{"compound": "Sr2HfBiO6", "space_group": "No. 14", "method": "r2SCAN", "reflectance at 589 nm [%]": 23.26, "real refractive index (589 nm)": 2.620, "optical extinction coefficient at a wavelength of 589 nm": 0.743, "real refractive index (193 nm)": 2.686, "optical extinction coefficient at a wavelength of 193 nm": 0.935}
{"compound": "TiSnPtSe6", "space_group": "No. 156", "system": "+2% uniaxial strain along [1-100], other dimensions held", "method": "rev-vdW-DF2", "reflectance at 589 nm [%]": 45.82, "real refractive index (589 nm)": 3.434, "optical extinction coefficient at a wavelength of 589 nm": 2.386, "real refractive index (193 nm)": 1.367, "optical extinction coefficient at a wavelength of 193 nm": 2.188}
{"compound": "RuCu3Ga5", "space_group": "No. 119", "system": "at 5 GPa", "method": "r2SCAN", "reflectance at 589 nm [%]": 62.99, "real refractive index (589 nm)": 3.363, "optical extinction coefficient at a wavelength of 589 nm": 4.160, "real refractive index (193 nm)": 1.091, "optical extinction coefficient at a wavelength of 193 nm": 2.174}
{"compound": "Au3Ge", "space_group": "No. 59", "method": "BEEF-vdW", "reflectance at 589 nm [%]": 67.38, "optical extinction coefficient at a wavelength of 589 nm": 4.461, "real refractive index (193 nm)": 1.296, "optical extinction coefficient at a wavelength of 193 nm": 1.815}
{"compound": "TiW", "space_group": "No. 221", "method": "PBEsol", "reflectance at 589 nm [%]": 49.13, "optical extinction coefficient at a wavelength of 589 nm": 2.755, "real refractive index (193 nm)": 0.904, "optical extinction coefficient at a wavelength of 193 nm": 2.762}
{"compound": "SnPtNi6", "space_group": "No. 123", "method": "PBEsol", "reflectance at 589 nm [%]": 68.17, "optical extinction coefficient at a wavelength of 589 nm": 4.176, "real refractive index (193 nm)": 1.452, "optical extinction coefficient at a wavelength of 193 nm": 1.957}
{"compound": "FeRhNi4", "space_group": "No. 38", "method": "r2SCAN", "reflectance at 589 nm [%]": 68.34, "real refractive index (589 nm)": 3.140, "optical extinction coefficient at a wavelength of 589 nm": 4.746, "real refractive index (193 nm)": 1.089, "optical extinction coefficient at a wavelength of 193 nm": 1.868}
{"compound": "PtRu8", "space_group": "No. 139", "system": "on the lattice of PtNi8", "method": "PBEsol", "reflectance at 589 nm [%]": 76.25, "real refractive index (589 nm)": 3.373, "optical extinction coefficient at a wavelength of 589 nm": 6.139, "real refractive index (193 nm)": 0.594, "optical extinction coefficient at a wavelength of 193 nm": 3.020}
{"compound": "Ti3Fe4Ga", "space_group": "No. 123", "method": "r2SCAN", "reflectance at 589 nm [%]": 55.69, "real refractive index (193 nm)": 1.066}
{"compound": "SbTeSe3", "space_group": "No. 11", "system": "at 6 GPa", "method": "r2SCAN", "reflectance at 589 nm [%]": 53.99, "real refractive index (589 nm)": 4.649, "optical extinction coefficient at a wavelength of 589 nm": 2.917, "real refractive index (193 nm)": 0.980, "optical extinction coefficient at a wavelength of 193 nm": 1.856}
{"compound": "B2 TiRu", "system": "-1.5% uniaxial strain along [111], other dimensions held", "method": "PBEsol", "reflectance at 589 nm [%]": 61.08, "real refractive index (589 nm)": 5.691, "optical extinction coefficient at a wavelength of 589 nm": 3.704, "real refractive index (193 nm)": 0.877, "optical extinction coefficient at a wavelength of 193 nm": 2.917}
{"compound": "Ti3Sb", "space_group": "No. 63", "method": "SCAN", "reflectance at 589 nm [%]": 54.35, "real refractive index (589 nm)": 2.930, "optical extinction coefficient at a wavelength of 589 nm": 3.198, "real refractive index (193 nm)": 1.614, "optical extinction coefficient at a wavelength of 193 nm": 2.417}
{"compound": "AgCu2O4", "space_group": "Imma", "system": "-1.5% biaxial strain in the (010) plane", "method": "PBEsol", "reflectance at 589 nm [%]": 40.18, "real refractive index (589 nm)": 2.640, "optical extinction coefficient at a wavelength of 589 nm": 2.099, "real refractive index (193 nm)": 1.563, "optical extinction coefficient at a wavelength of 193 nm": 1.389}
{"compound": "Ti4RuAu", "space_group": "No. 123", "system": "+1.2% uniaxial strain along [001]", "method": "r2SCAN", "reflectance at 589 nm [%]": 60.12, "real refractive index (589 nm)": 3.900, "optical extinction coefficient at a wavelength of 589 nm": 3.887, "real refractive index (193 nm)": 1.221, "optical extinction coefficient at a wavelength of 193 nm": 2.459}
{"compound": "Y4LuP5", "space_group": "I4/m", "system": "+3% biaxial strain in the (001) plane, other dimensions held", "method": "PBEsol", "reflectance at 589 nm [%]": 37.91, "real refractive index (589 nm)": 3.225, "optical extinction coefficient at a wavelength of 589 nm": 1.711, "real refractive index (193 nm)": 1.614, "optical extinction coefficient at a wavelength of 193 nm": 2.288}
{"compound": "ScMn2B6", "space_group": "No. 71", "system": "on the lattice of YMn2B6", "method": "r2SCAN", "reflectance at 589 nm [%]": 51.99, "real refractive index (589 nm)": 2.941, "optical extinction coefficient at a wavelength of 589 nm": 2.996, "real refractive index (193 nm)": 1.887, "optical extinction coefficient at a wavelength of 193 nm": 2.027}